First-principles data

SevenNet-0 (machine-learned potential) run on O2 Se1 (Ama2) (remark: doubtful: it relaxed to a cell whose proportions differ from the given one's by over 8%) finished: cell volume V = 199.7 Å³, number of formula units Z = 4
r²SCAN+D3(BJ) run on Br2 H1 Lu1 (P63/mmc) finished: cell volume V = 167.9 Å³, number of formula units Z = 2
hybrid DFT (HSE06) run on Mg2 O1 S3 Sn1 (Cm) finished: cell volume V (Z = 2) = 299.6 Å³
DFT (r2SCAN) run on CaCd2P2 (P-3m1) finished: cell volume V = 112.2 Å³, number of formula units Z = 1
MACE-MPA-0+D3(BJ) (machine-learned potential) run on Hf2 S1 Se3 (P3m1) finished: cell volume V = 140.0 Å³, number of formula units Z = 1
r²SCAN+rVV10 run on Na1 Se3 Y1 Zn1 (R3m) finished: cell volume V (hexagonal axes) = 439.6 Å³, number of atoms in the cell = 18
DFT (r2SCAN) run on Al1 Co2 Nb2 (P4/mbm) finished: cell volume V = 145.1 Å³, number of formula units Z = 2
DFT (r2SCAN) run on ordered AlP0.625Sb0.375 (Pm) finished: cell volume V = 376.6 Å³, number of atoms in the cell = 16
SevenNet-0+D3(BJ) (machine-learned potential) run on Cu3 La2 O6 Y1 (C2/m) finished: cell volume V (24 atoms) = 409.3 Å³
r²SCAN+rVV10 run on ordered RbI1.5Br0.5 (Cmcm) finished: cell volume V = 1102 Å³, number of atoms in the cell = 24
HISS run on Ge1 Ru2 Si1 Sr1 (I4mm) finished: cell volume V = 185.6 Å³, number of atoms in the cell = 10
rVV10 run on NiO2 (R-3m) finished: cell volume V (hexagonal axes, 9 atoms) = 91.43 Å³
DFT (r2SCAN) run on Ge1 Se2 Y3 (Immm) finished: cell volume V = 295.4 Å³, number of atoms in the cell = 12
DFT (r2SCAN) run on HfV2Ga4 (I4/mmm) finished: cell volume V = 211.3 Å³, number of atoms in the cell = 14, volume per atom = 15.09 Å³
DFT (r2SCAN) run on normal spinel ZnV2O4 finished: cell volume V (Z = 8) = 585.2 Å³
DFT (LDA) run on Ag1 Se1 Tl1 (P4/nmm) finished: cell volume V = 139.1 Å³, number of atoms in the cell = 6